According to HSE06, a defect pair of a Ti-for-Al substitution and a Ga-for-Al substitution in α-Al2O3 has a net spin moment (charge +1) of 0 μB, a net spin moment (charge 0) of 1 μB, a net spin moment (charge -1) of 2 μB and a net spin moment (charge -3) of 2 μB.
According to r²SCAN+rVV10, orthorhombic Bi1 Ga1 S3 [Ama2] has an exfoliation energy of 13.0 meV/Å², an exfoliation energy of 31 meV/atom and an exfoliation energy from a better stacking of 16.1 meV/Å².
According to r²SCAN with spin–orbit coupling, holes in Ag3PO4 [P-43n] (remark: The undoped crystal's own electrons and holes change the coefficient by 10 μV/K or more up to 10¹⁸ per cm³ at 600 K and up to 10²⁰ at 900 K, and the second set's often at heavier doping and lower temperature too. Those values, of which some even have their sign reversed, hang on the gap, and on giving electrons and holes the same relaxation time. r2SCAN usually makes a gap too narrow. HSE06 gives these bands a gap of 1.76 eV) has a Seebeck coefficient at 300 K (doping 1e+18 per cm³) of 655 μV/K, a Seebeck coefficient at 300 K (doping 1e+19 per cm³) of 457 μV/K, a Seebeck coefficient at 300 K (doping 1e+20 per cm³) of 264 μV/K and a Seebeck coefficient at 300 K (doping 1e+21 per cm³) of 109 μV/K.
At the r²SCAN with spin–orbit coupling level, SrZrSe3 [Pnma] (remark: The undoped crystal's own electrons and holes change the coefficient by 10 μV/K or more up to 10¹⁸ per cm³ at 600 K and up to 10¹⁹ at 900 K, and the second set's often at heavier doping and lower temperature too. Those values hang on the gap, and on giving electrons and holes the same relaxation time. r2SCAN usually makes a gap too narrow. HSE06 gives these bands a gap of 0.69 eV) shows a undoped Seebeck coefficient with scattering by density of states (300 K) of 280 μV/K, a undoped Seebeck coefficient with scattering by density of states (600 K) of 124 μV/K and a undoped Seebeck coefficient with scattering by density of states (900 K) of 64 μV/K.
According to HSE06, hexagonal Ca3 N1 Sb1 [P63/mmc] has a theoretical least direct gap of 1.55 eV and a theoretical band gap with spin-orbit coupling of 1.43 eV.
At the r²SCAN level, cubic O4 Pd3 Sr1 [Pm-3n] shows a colour CIELAB (L*) of 64, a colour CIELAB (a*) of 10, a colour CIELAB (b*) of -4 and a colour CIELAB (C*) of 10.
According to r²SCAN with spin–orbit coupling, tetragonal P1 Pd1 S4 Tl1 [I4/mcm] has a r2SCAN gap with the coupling of 1.23 eV.
According to r²SCAN, monoclinic Hf1 S3 V1 [C2/m] has a shear modulus of 47 GPa and a Young's modulus of 112 GPa.
As measured, ZrSi2 (Cmcm) has a formation enthalpy of -151 kJ/mol (C49, 298 K). According to r²SCAN0, C49 ZrSi2 has a formation energy of -0.7 eV per atom.
Measurements on AlAs (F-43m) find a surface ionisation energy of 6 eV. At the r²SCAN level, the (100) surface of AlAs [P42/mnm] shows a surface ionization energy of 5.8 eV.
At the HSE06 with r²SCAN's spin-orbit shift level, a vertical hafnium disulfide/BiITe heterostructure of monolayers shows a theoretical lower sheet's gap of 1.17 eV and a theoretical upper sheet's gap of 2.01 eV.
At the r²SCAN+U level, YbMn2O5 [Pbam] shows a largest spin moment within a sphere of 3.25 μB, a mean spin splitting in the top 1 eV of filled states of 0.012 eV, a mean spin splitting in the bottom 1 eV of empty states of 0.004 eV and a largest spin polarisation of a current of 25 %.
At the r²SCAN with spin–orbit coupling level, Cu2O3 [Fdd2] (remark: The undoped crystal's own electrons and holes change the coefficient by 10 μV/K or more up to 10¹⁸ per cm³ at 300 K, up to 10²⁰ at 600 K and up to 10²¹ at 900 K, and the second set's often at heavier doping and lower temperature too. Those values, of which some even have their sign reversed, hang on the gap, and on giving electrons and holes the same relaxation time. r2SCAN usually makes a gap too narrow. HSE06 gives these bands a gap of 1.52 eV; The holes are so heavy that they may hop rather than move in bands, which the calculation assumes) shows a undoped Seebeck coefficient (a, 300 K) of -585 μV/K, a undoped Seebeck coefficient (a, 600 K) of -329 μV/K, a undoped Seebeck coefficient (a, 900 K) of -248 μV/K, a undoped Seebeck coefficient (b, 300 K) of -525 μV/K, a undoped Seebeck coefficient (b, 600 K) of -305 μV/K and a undoped Seebeck coefficient (b, 900 K) of -227 μV/K.
At the r²SCAN+rVV10 level, trititanium aluminide (10-10) on a tantalum pentoxide (100) substrate shows a shortest distance across of 1.96 Å and an interface dipole of -1.11 eV.
According to r²SCAN, the (001) surface of RhIr5B4 [C2/m] (ending in Ir over B) has a work function of 5.2 eV.
According to r²SCAN+rVV10 shifted to the HSE06 gap, monoclinic K2 Pu2 Se6 Zr1 [C2/m] has a refractive index at long wavelengths of 2.37, an electronic permittivity of 5.63, a refractive index at 589 nm of 2.65, a birefringence at long wavelengths of 0.364, a birefringence at 589 nm of 0.660 and an onset of direct absorption at 1 per μm of 2.30 eV.
According to r²SCAN+D3(BJ), monoclinic S5 Se3 Zr4 [Cm] has a theoretical smallest direct gap of 0.666 eV.
According to r²SCAN+rVV10, cubic Ba1 Ge2 Te5 [Fd-3m] has a theoretical band gap of 0.7 eV.
When FeSO4 (phase not stated) is measured, the formation enthalpy is -928 kJ/mol (298 K). According to PBEsol, beta-FeSO4 has a formation energy of -1.3 eV per atom.
According to r²SCAN, orthorhombic Cu1 Si1 V1 [Pnma] has a largest spin moment within a sphere of 1.01 μB.
At the r²SCAN with spin–orbit coupling level, n-type carriers in monoclinic C10H8AgClN2 [C2/c] (remark: The undoped crystal's own electrons and holes change the coefficient by 10 μV/K or more up to 10¹⁸ per cm³ at 900 K, and the second set's often at heavier doping and lower temperature too. Those values hang on the gap, and on giving electrons and holes the same relaxation time. r2SCAN usually makes a gap too narrow. HSE06 gives these bands a gap of 2.67 eV; The electrons are so heavy that they may hop rather than move in bands, which the calculation assumes) shows a Seebeck coefficient at 600 K (doping 1e+18 per cm³) of -786 μV/K, a Seebeck coefficient at 600 K (doping 1e+19 per cm³) of -588 μV/K, a Seebeck coefficient at 600 K (doping 1e+20 per cm³) of -389 μV/K and a Seebeck coefficient at 600 K (doping 1e+21 per cm³) of -187 μV/K.
According to r²SCAN+rVV10, orthorhombic Ba2 Ca1 O1 Sb2 Sr1 [Immm] (at 300 K) has a cubic forces at classical thermal displacements percent of harmonic of 16, a four phonon percent of heat carrying phonons scattering of 16 and a tunnelling percent of conductivity of 5.
According to r²SCAN, tetragonal Au1 Ru4 Zr5 [P4/mmm] has an electrons per atom (filled shells, Zr 4d) of 2.9, a band centre from the Fermi level (filled shells, Zr 4d) of -2.78 eV, an electrons per atom (filled shells, Ru 4d) of 7.4, a band centre from the Fermi level (filled shells, Ru 4d) of -2.76 eV, an electrons per atom (filled shells, Au 5d) of 9.5 and a band centre from the Fermi level (filled shells, Au 5d) of -5.26 eV.
At the r²SCAN+rVV10 level, monoclinic Mn1 Se4 V1 [P2/m] shows an electrons per atom (filled shells, Mn 3d) of 5.3, a band centre from the Fermi level (filled shells, Mn 3d) of -3.40 eV, an electrons per atom (filled shells, V 3d) of 3.7, a band centre from the Fermi level (filled shells, V 3d) of -2.08 eV, an electrons per atom (filled shells, Se 4p) of 4.5 and a band centre from the Fermi level (filled shells, Se 4p) of -3.01 eV.